Cu2ZnSiSeSTe2 (Cm); PBEsol; highest zone-centre vibration of the computed cell: 414.4 cm⁻¹; energy of mixing from Cu2ZnSiS2Te2 and Cu2ZnSiSe2Te2 in the Fmm2 structure: -1.560 meV/atom
Cs2Be2Br3Cl3 (P1); r2SCAN; highest zone-centre vibration of the computed cell: 608.8 cm⁻¹; energy of mixing from CsBeCl3 and CsBeBr3 in the C2/m structure: -2.347 meV/atom
KRbZnSnTe4 (I222); r2SCAN; highest zone-centre vibration of the computed cell: 200.4 cm⁻¹; energy of mixing from Rb2ZnSnTe4 and K2ZnSnTe4 in the I-42m structure: 2.272 meV/atom
HfScTa2Ga2 (Imma); PET-OMat-S (machine-learned potential); highest zone-centre vibration of the computed cell: 229.6 cm⁻¹; energy of mixing from ScTaGa and HfTaGa in the P4/nmm structure: 2.358 meV/atom
La2Ir3NiAs2P2 (P-4m2), 1 + 1 superlattice; MACE-MPA-0 (machine-learned potential); highest zone-centre vibration of the computed cell: 292.1 cm⁻¹
CoIr7Ge8 (R3); SevenNet-0 (machine-learned potential); highest zone-centre vibration of the computed cell: 295.8 cm⁻¹; energy of mixing from CoGe and IrGe in the P213 structure: -23.78 meV/atom
PtMn (P4/mmm), +0.75% biaxial strain parallel to (110); PET-OMat-S (machine-learned potential); highest zone-centre vibration of the computed cell: 228.5 cm⁻¹
AgAlSeS (I212121); PBEsol; highest zone-centre vibration of the computed cell: 420.7 cm⁻¹
RbKPdBr3Cl (Pm); r2SCAN; highest zone-centre vibration of the computed cell: 292.8 cm⁻¹; energy of mixing from RbKPdBr4 and RbKPdCl4 in the Pmmm structure: 0.750 meV/atom
CaAl2Ga2O7 (P-1); PBEsol; highest zone-centre vibration of the computed cell: 861.5 cm⁻¹; energy of mixing from CaGa4O7 and CaAl4O7 in the C2/c structure: 3.450 meV/atom
B3P2Sb (Imm2); PBEsol; highest zone-centre vibration of the computed cell: 789.8 cm⁻¹
BaCa2Ta2O8 (R3m); SevenNet-0 (machine-learned potential); highest zone-centre vibration of the computed cell: 936.5 cm⁻¹
BrCl (Cm); HSE06+D3(BJ); highest zone-centre vibration of the computed cell: 407.0 cm⁻¹
ordered AgI0.5Cl0.5 (P4/mmm); r2SCAN; highest zone-centre vibration of the computed cell: 146.6 cm⁻¹
HgZn2TeSe2 (Imm2); PBEsol; highest zone-centre vibration of the computed cell: 201.2 cm⁻¹
Rb2VF4 (I4/mmm), -0.5% biaxial strain parallel to (001); PBEsol; highest zone-centre vibration of the computed cell: 505.8 cm⁻¹; largest spin moment on one atom: 2.309 μB; energy relative to the unstrained cell: 0.321 meV/atom; mean in-plane stress, positive in tension: -0.623 GPa